Compound	Theory	Remark	Result
ZnSe (100) on top of CuScO₂ (112̄0)	r²SCAN+rVV10	-	work of separation 0.991 J/m²; shortest distance across 1.97 Å; interface dipole 1.33 eV
Pm-3m TiIr3(111) on Fm-3m Pt(111)	r²SCAN+rVV10	-	work of separation 5.33 J/m²; shortest distance across 2.70 Å; contact potential -0.85 eV
SrSn (010) on top of hexagonal MoTe₂ (0001)	r²SCAN+rVV10	this method failed a lab check: work of separation	work of separation 0.611 J/m²
Fm-3m Al(110) on I4/mmm Ca4Bi2O(001), fit 2	r²SCAN+rVV10	this method failed a lab check: work of separation	work of separation 0.760 J/m²
P63/mmc Sr(10-10) on P42/mnm GeO2(100)	r²SCAN+rVV10	this method failed a lab check: work of separation	work of separation 2.55 J/m²
CaTiO₃ (100) on top of LaTaO₄ (100), coincidence cell 3	r²SCAN+rVV10	-	work of separation 1.35 J/m²; shortest distance across 2.33 Å; interface dipole 0.363 eV
PdGa (100) on top of PbS (100)	r²SCAN+rVV10	this method failed a lab check: work of separation	work of separation 0.92 J/m²
Nb (110) bonded to N-terminated Ta₂N (0001)	r²SCAN+rVV10	-	work of separation 4.92 J/m²; work of adhesion (at most twice the metal's surface energy) 4.92 J/m²; contact angle 10.5 degrees; spacing 1.34 Å
Sb (0001) bonded to ReB₂ (101̄0)	r²SCAN+rVV10	-	work of separation 1.68 J/m²; work of adhesion (at most twice the metal's surface energy) 0.60 J/m²; contact angle 0 degrees; spacing 2.19 Å
Cu₃Au (111) bonded to PbWO₄ (101)	r²SCAN+rVV10	this method failed a lab check: a work of adhesion's change between two substrates	work of separation 0.59 J/m²; work of adhesion (at most twice the metal's surface energy) 0.59 J/m²; contact angle 130 degrees
P63/mmc PtSb(10-10) on P63cm YInO3(11-20)	r²SCAN+rVV10	this method failed a lab check: work of separation	work of separation 0.71 J/m²
CuInSe₂ (110) on top of CuGaSe₂ (110)	r²SCAN+rVV10	-	work of separation 1.10 J/m²; shortest distance across 2.38 Å; interface dipole 0.01 eV